Calculated properties

According to r2SCAN+U, orthorhombic SrLaNiO₄ (Cmcm, #63) has a stiffness matrix element C44 of 78.6 GPa, a stiffness matrix element C55 of 102 GPa and a stiffness matrix element C66 of 77.3 GPa.

At the DFT (r2SCAN) level, orthorhombic RhCu₂Al₄ (Cmmm, #65) shows a stiffness matrix element C11 of 229 GPa, a stiffness matrix element C12 of 96.6 GPa, a stiffness matrix element C13 of 96.7 GPa, a stiffness matrix element C22 of 289 GPa, a stiffness matrix element C23 of 70.2 GPa and a stiffness matrix element C33 of 234 GPa.

According to DFT (r2SCAN), monoclinic GaAl₇N₈ (Cm, #8) has a stiffness matrix element C44 of 132 GPa, a stiffness matrix element C55 of 119 GPa, a stiffness matrix element C66 of 119 GPa, a stiffness matrix element C15 of -0.1 GPa, a stiffness matrix element C25 of -0.7 GPa and a stiffness matrix element C35 of 0.5 GPa.

According to r2SCAN+rVV10, C10H16O4 (P-1) has a stiffness matrix element C45 of 1.6 GPa, a stiffness matrix element C46 of -1.0 GPa and a stiffness matrix element C56 of 2.1 GPa.

At the DFT (r2SCAN) level, orthorhombic TbZn₃ (Pnma, #62) shows a stiffness matrix element C44 of 43.5 GPa, a stiffness matrix element C55 of 46.4 GPa and a stiffness matrix element C66 of 60.6 GPa.

According to DFT (r2SCAN), orthorhombic Pd₃Pt₃Sn₂ (Pmmm, #47) has a stiffness matrix element C44 of 79.8 GPa, a stiffness matrix element C55 of 80.5 GPa and a stiffness matrix element C66 of 84.0 GPa.

According to DFT (r2SCAN), tetragonal KH₄F₅ (I4₁/a, #88) has a stiffness matrix element C11 of 21.4 GPa, a stiffness matrix element C12 of 12.1 GPa, a stiffness matrix element C13 of 10.4 GPa, a stiffness matrix element C33 of 21.0 GPa, a stiffness matrix element C44 of 7.8 GPa and a stiffness matrix element C66 of 9.2 GPa.

At the DFT (r2SCAN) level, orthorhombic Sc₆Ni₂In (Immm, #71) shows a stiffness matrix element C44 of 32.6 GPa, a stiffness matrix element C55 of 31.2 GPa and a stiffness matrix element C66 of 40.3 GPa.